When monoclinic K2Ba2O3 [C2/m] is calculated with DD-r2SCANH with spin-orbit coupling, the calculated band gap is 3.42 eV.